According to DFT-LDA, LiCl [I4/mmm] has a unit cell volume of 149.1 Å³, a number of formula units Z of 4 and a volume per atom of 18.64 Å³. At the HSE06+D3 level, Cd₂ZnSe₃ [Imm2] shows a unit-cell volume (Z = 2) of 308.5 Å³. According to SevenNet-0 (machine-learned potential), GaBSb₂ [R3m] has a unit cell volume (hexagonal axes, 12 atoms) of 275.3 Å³. At the GGA-PBE level, Pb2Hg3Zn3S8 [P3m1] shows a cell volume V of 417.8 Å³ and a number of formula units Z of 1. At the SevenNet-0+D3(BJ) (machine-learned potential) level, SrRhO₆I [P312] shows a cell volume (9 atoms) of 128.6 Å³. According to optB88-vdW, K2PdS2 [Immm] has a cell volume of 241.1 Å³ and a number of atoms in the cell of 10. According to Stillinger-Weber (force field), Cd₆S₂SeTe₃ [P3m1] has a unit-cell volume (Z = 1) of 355.9 Å³. At the optPBE-vdW level, Mg₃Ca [I4/mmm] shows a unit cell volume (16 atoms) of 433.3 Å³. At the r2SCAN+D4 level, LiIn₂AsTe₂ [I4̄m2] shows a unit cell volume of 372.5 Å³, a number of atoms in the cell of 12 and a volume per atom of 31.04 Å³. At the GGA-PBEsol level, RuNiGe2 [P4/mmm] shows a volume of the unit cell (Z = 1) of 52.06 Å³. According to MACE-MPA-0 (machine-learned potential), NbRhSb [F4̄3m] has a unit cell volume of 242.2 Å³ and a number of atoms in the cell of 12. According to r²SCAN, RhGe [P2₁/c] has a cell volume of 120.7 Å³ and a number of atoms in the cell of 8.